Pt3S8 (R-3, rhombohedral) / r2SCAN-L / conventional cell volume (hexagonal axes) 610.1 Å³ / number of atoms in the cell 33
RhPt3 (P4/mmm, tetragonal) / PET-OMAD-S (machine-learned potential) / volume of the unit cell 58.45 Å³ / number of atoms in the cell 4
KBaB5O9 (P2_1/c, monoclinic) / DFT-PBEsol / unit cell volume (Z = 4) 795.5 Å³ / volume per atom 12.43 Å³
Sr2SnBiP2 (P4mm, tetragonal) / revPBE / volume of the conventional unit cell 185.2 Å³ / number of atoms in the cell 6
Zr5Ru3 (P4/mmm, tetragonal) / DFT-PBEsol / volume of the unit cell 144.4 Å³ / number of atoms in the cell 8 / volume per atom 18.05 Å³
MgTaPt2 (P4/mmm, tetragonal) / TPSS / cell volume (Z = 1) 63.95 Å³ / volume per atom 15.99 Å³
BeB2O4 (I4cm, tetragonal) / DFT-r2SCAN / unit cell volume 350.3 Å³ / number of atoms in the cell 28 / volume per atom 12.51 Å³
spinel CdCr2O4 (Fd-3m, cubic) / vdW-DF-cx / unit cell volume 632.2 Å³ / number of atoms in the cell 56 / volume per atom 11.29 Å³